| formula | space group | functional | heat of formation [eV/atom] |
|---|---|---|---|
| cubic iron nickel nitride Fe3NiN | Pm-3m | r2SCAN | -0.05 |
| monoclinic ordered Mg3Sb0.5As1.5 | Cm | LDA | -0.56 |
| hexagonal Sr4Pt4GeP3 | P-6m2 | r2SCAN | -1.16 |
| tetragonal silver mercury fluoride Ag2HgF4 | P43212 | r2SCAN+rVV10 | -1.32 |
| cubic YPtCd2 intermetallic | Fm-3m | r2SCAN | -0.51 |
| Rb2Tl8S5 | C2/m | r2SCAN+rVV10 | -0.58 |
| orthorhombic sodium actinium technetium oxide NaAcTc2O6 | Pmma | r2SCAN+rVV10 | -2.34 |
| tetragonal Ti2VCN2 | I4/mmm | PBEsol | -1.44 |
| orthorhombic cesium sodium gold oxide CsNa2AuO2 | Pnnm | r2SCAN | -1.18 |
| monoclinic yttrium zirconium sulfide YZr2S4 | C2/m | r2SCAN | -2.00 |
| tetragonal cesium scandium magnesium antimonide CsScMgSb2 | I-4m2 | r2SCAN | -0.87 |
| rhombohedral ordered Cs0.5Rb0.5I | R-3m | r2SCAN+rVV10 | -1.73 |
| monoclinic lithium nickel iron fluoride LiNiFeF5 | C2/c | r2SCAN+U | -2.52 |
| orthorhombic gadolinium iron carbide GdFeC2 | Amm2 | r2SCAN | -0.23 |
| Ho2BeO3(CO3) | R32 | r2SCAN | -2.98 |
| orthorhombic thallium metavanadate (TlVO3) | Pbcm | PBEsol | -1.94 |
| RbKCuP | Pbcm | r2SCAN+rVV10 | -0.41 |
| orthorhombic KN2(NH2) | Cmme | r2SCAN | -0.26 |
| H3SI | R3m | r2SCAN | -0.14 |
| NaSbO2 | C2/c | r2SCAN+rVV10 | -1.65 |
| hexagonal titanium molybdenum nitride TiMoN2 | P63/mmc | r2SCAN+SOC | -1.08 |
| layered LiTiO2 | R-3m | PBEsol | -2.70 |
| orthorhombic nickel molybdenum oxide NiMo2O6 | Pbcn | r2SCAN+U | -1.78 |
| orthorhombic Pd2PtTl2In intermetallic | Cmmm | r2SCAN | -0.32 |